First-principles data

| Compound | Symmetry | Method | Result |
|---|---|---|---|
| hexagonal Au1 La1 Te1 | P-62m | DFT (PBE) | unit cell volume (Z = 3) 276.1 Å³ |
| trigonal Hg1 Sn2 Te6 Zn3 | P3m1 | DFT (PBEsol) | unit cell volume 398.6 Å³; number of atoms in the cell 12 |